Simulation summary

1. double perovskite Ba2InNbO6: r²SCAN, harmonic, at constant volume harmonic phonon specific heat C_ph at 298 K using the r2SCAN functional 206 J/(mol K)
2. HoAsSe (Pnma): r²SCAN, harmonic, at constant volume harmonic phonon specific heat C_ph at 298 K using the r2SCAN functional 72.0 J/(mol K)
3. NdSc7Hf8N16 (R-3m), element: Nd: r²SCAN, harmonic, at constant volume harmonic phonon specific heat C_ph at 298 K using the r2SCAN functional 621 J/(mol K)
4. HgCd3S4 (P-43m): r²SCAN+rVV10, harmonic, at constant volume harmonic phonon specific heat C_ph at 298 K using the r2SCAN functional 185.6 J/(mol K)
5. Rb2CuTaTe2Se2 (Fdd2): r²SCAN+rVV10, harmonic, at constant volume harmonic phonon specific heat C_ph at 298 K using the r2SCAN functional 192.8 J/(mol K)
6. Mg3CdS4 (Cmmm): r²SCAN+rVV10, harmonic, at constant volume harmonic phonon specific heat C_ph at 298 K using the r2SCAN functional 182.4 J/(mol K)
7. Ta4Nb2C5 (C2/m): r²SCAN, harmonic, at constant volume harmonic phonon specific heat C_ph at 298 K using the r2SCAN functional 204 J/(mol K)
8. Ag2InAlSe4 (I-4): r²SCAN+rVV10, harmonic, at constant volume harmonic phonon specific heat C_ph at 298 K using the r2SCAN functional 188.0 J/(mol K)
9. Ba4Ge3O10 (C2/c): r²SCAN, harmonic, at constant volume harmonic phonon specific heat C_ph at 298 K using the r2SCAN functional 337 J/(mol K)
10. Sr3MgAs6O18I2 (P3): r²SCAN+rVV10, harmonic, at constant volume harmonic phonon specific heat C_ph at 298 K using the r2SCAN functional 534 J/(mol K)
11. Ag2CdSiTe4 (I-42m): r²SCAN+rVV10, harmonic, at constant volume harmonic phonon specific heat C_ph at 298 K using the r2SCAN functional 191.2 J/(mol K)
12. LaGeSbO6 (P312): r²SCAN, harmonic, at constant volume harmonic phonon specific heat C_ph at 298 K using the r2SCAN functional 166.5 J/(mol K)